HSE06 predicts that B₂Mg₃O₈Pd (C2/m) has an ε_inf of 4.19, a n of 2.05, a linear birefringence of 0.361, a reflectance R (hν < Eg) of 0.118 and an electronic dipole polarizability of 16.7 Å³ per formula unit.
r2SCAN with spin–orbit coupling gives n-type carriers in Bi₂S₂Se (Immm) (remark: The undoped crystal's own electrons and holes change the coefficient by 10 μV/K or more up to 10¹⁹ per cm³ at 600 K and up to 10¹⁹ at 900 K, and the second set's often at heavier doping and lower temperature too. Those values hang on the gap, and on giving electrons and holes the same relaxation time. r2SCAN usually makes a gap too narrow. HSE06 gives these bands a gap of 0.41 eV) a thermopower at 300 K for a doping level of 1e+18 cm⁻³ of -399 μV/K, a thermopower at 300 K for a doping level of 1e+19 cm⁻³ of -218 μV/K, a thermopower at 300 K for a doping level of 1e+20 cm⁻³ of -93 μV/K and a thermopower at 300 K for a doping level of 1e+21 cm⁻³ of -29 μV/K.
r²SCAN predicts that a-SiNOH (atomic ratio Si:N:O:H = 65:11:10:14, density 2.040 g/cm³) (remark: a learned potential made the glass) has a static dielectric constant of 10.791.
HSE06 predicts that Ru₅Si (P2/m) has a N(E) within ~0.4 eV of EF of 0.737 states/eV per atom.
r2SCAN+U predicts that Mn₂O₆PbSn (R3) has a convex hull distance ΔE_hull of 106 meV per atom, a mass density of 7.22 g/cm^3 and a heat of formation with spin-orbit effects included of -1.732 eV per atom.
r²SCAN predicts that Mn₄NbTa₃ (Pmmm) has a shear modulus G of 123 GPa, a Young's modulus E of 317 GPa, a Poisson ratio of 0.29, a mass density of 12.6 g/cm^3, a bulk modulus B of 249 GPa and a universal anisotropy index A^U of 0.54.
r²SCAN gives InSc₂Se (P4/nmm) a ΔEf of -1.01 eV per atom.
derived from AMSET without the carriers' screening of phonons (r2SCAN's bands fitted to HSE06's, with spin-orbit coupling), and from the phonons' Boltzmann equation (r2SCAN) predicts that Be₂HgTe₃ (Fdd2) (temperature: 300) has a peak p-type ZT at 900 K with the lattice thermal conductivity scaled from 300 K of 0.88.
r2SCAN+U predicts that Nb₂O₆TiV₂ (Cmcm) has a cell volume per atom of 10.8 A^3/atom.
r2SCAN+rVV10 gives a Na₂HgO₂(001)/zinc pyrovanadate (110) junction a work of interfacial separation of 0.64 J m⁻², a shortest interatomic distance across the interface of 1.93 Å and an interface dipole barrier of -1.70 eV.
r²SCAN predicts that K2Hf2O5 (C2/m) (remark: doubtful: two programs disagree under PBEsol) has a ΔEf of -3.11 eV per atom.
PBEsol+DMFT gives Fe₃Mg₂P (R3̄m) (remark: not the ground state) a largest long-lived d-shell local moment in the paramagnetic state of 1.342 μB and a largest equal-time local magnetic moment of any d shell of 2.082 μB.
r²SCAN predicts that MnPt6In (P4/mmm) has a computed band gap of 0.00 eV.
r²SCAN gives the Er₂O₄Sr (100) surface (Pnma) (outermost layer a half-occupied layer of Sr, subsurface O) a surface formation energy of 1.24 J m⁻².
r²SCAN gives the O₁₂P₂SeZr₂ (001) surface (Cc) (outermost layer O, subsurface Zr, from the bulk band edges) a CBM depth below vacuum of 4.09 eV.
r²SCAN gives CoIr₃ (Imm2) a Co-site Vzz of -0.93 ×10²¹ V/m², an absolute value of eQV_zz/h at the cobalt nucleus of 9.46 MHz and a highest Co NQR frequency of 1.97 MHz.
r²SCAN gives α-uranium oxytetrafluoride (remark: signs depend on the cell's orientation) a NLO coefficient d33 of -3.35 pm/V, a NLO coefficient d31 of -1.33 pm/V and a NLO coefficient d22 of -0.03 pm/V.
r²SCAN predicts that Ir₅Mo (P6̄2m) has a resistivity–mean free path product along the worst axis of 13.4 ×10⁻¹⁶ Ω m².
r²SCAN predicts that B₂Ga₃Ru₄ (P4/mmm) has a mean Bader effective charge QB of Ru of -0.37 e, a mean Bader effective charge QB of Ga of 0.62 e and a mean Bader effective charge QB of B of -0.18 e.
r²SCAN gives the Cr₂GaNaO₈ (001) surface (C2/m) (outermost layer a half-occupied layer of Na, subsurface O) a surface formation energy of 0.34 J m⁻².
r2SCAN+rVV10 gives Fm-3m NiSi2(111) on P63/mmc Zr(0001) a work of interfacial separation of 3.67 J m⁻², a shortest interatomic distance across the interface of 2.57 Å and a contact potential difference Φ(NiSi₂) − Φ(Zr) of 0.16 eV.
r²SCAN predicts that Ir₃MnNp₂ (R3̄m) has an interband contribution to ε2 at 0.5 eV of 64, an interband contribution to ε2 at 0.75 eV of 43, an interband contribution to ε2 at 1 eV of 45, an interband contribution to ε2 at 1.25 eV of 43, an interband contribution to ε2 at 1.5 eV of 40 and an interband contribution to ε2 at 2 eV of 29.
r2SCAN+rVV10 predicts that GeSe₃Tl₂ (P1̄) has a lattice vibrational free energy at 50 K of 17 meV per atom, a lattice vibrational free energy at 100 K of 6 meV per atom, a lattice vibrational free energy at 200 K of -29 meV per atom, a lattice vibrational free energy at 298 K of -75 meV per atom, a lattice vibrational free energy at 600 K of -262 meV per atom and a lattice vibrational free energy at 1000 K of -569 meV per atom.
BSE on r2SCAN predicts that AsBeGeP (Cc) has a P K-edge linear dichroism of 0.36 Mb and an E_CBM − E_peak for the first P K-edge XANES peak (BSE) of -0.1 eV.
r²SCAN gives As substituting for Ge (site 2 of 2) in Ba4Ge2O (P21/m) (12.5% As) an a-axis lattice constant of 7.906 Å, a b-axis length of 7.467 Å, a c of 8.501 Å, an avg. dopant–NN distance of 2.694 Å and a ΔV/V (per-atom volumes) of -0.018 %.
r²SCAN predicts that F₇PbTa (P2₁/m) has a conduction-band effective mass at 2° from [101̄] of 2.4 mₑ, an electron effective mass along the b axis of 11 mₑ and a conduction-band effective mass at 16° from [101] of 17 mₑ.
r2SCAN+rVV10 gives copper(001)/Ca-ended orthorhombic perovskite-type calcium titanate (010) a vertical distance across the interface of 2.25 Å.
GGA-PBEsol predicts that La2NiGa3 (Pmm2) has a lowest optical phonon frequency at Γ (imaginary shown as negative) of 60.10 cm⁻¹.
r²SCAN gives IrPd₂Sn₄ (R3̄m) an elastic constant C11 of 157 GPa, an elastic constant C12 of 104 GPa, an elastic constant C13 of 76.5 GPa, an elastic constant C33 of 187 GPa, an elastic constant C44 of 48.4 GPa and an elastic constant C14 of 3.3 GPa.
r²SCAN predicts that Ba₄BiOSb (I4mm) has an electron effective mass m* of 0.23 mₑ.
r2SCAN shifted to the HSE06 gap predicts that O₈P₂RuSr (C2/m) has a n(0) of 1.89, an ε_inf of 3.58, a refractive index at 589 nm of 1.98, a double refraction at long wavelengths of 0.058, a birefringence value (Δn) at λ = 589 nm of 0.104 and a direct absorption onset at α = 1 μm⁻¹ of 2.47 eV.
HSE06 with spin–orbit coupling gives holes in zinc tetraphosphide (ZnP₄) (P4₁2₁2) a thermopower at 600 K for a doping level of 1e+18 cm⁻³ of 766 μV/K, a thermopower at 600 K for a doping level of 1e+19 cm⁻³ of 567 μV/K, a thermopower at 600 K for a doping level of 1e+20 cm⁻³ of 368 μV/K and a thermopower at 600 K for a doping level of 1e+21 cm⁻³ of 168 μV/K.